First-principles data

| Crystal | Symmetry | Method | Result |
|---|---|---|---|
| YSc5Zn6 | Immm | r2SCAN | EFG V_zz (Y) -1.64 ×10²¹ V/m²; Y quadrupolar asymmetry parameter η_Q 0.33 |
| Ca2AlO3Cl | P4/nmm | r2SCAN+rVV10 | EFG V_zz (Al) 1.36 ×10²¹ V/m²; Al quadrupolar asymmetry parameter η_Q 0.00; magnitude of C_Q(Al) 4.83 MHz; highest pure quadrupole resonance frequency of aluminum 1.45 MHz; EFG V_zz (Cl) -0.34 ×10²¹ V/m²; Cl quadrupolar asymmetry parameter η_Q 0.00 |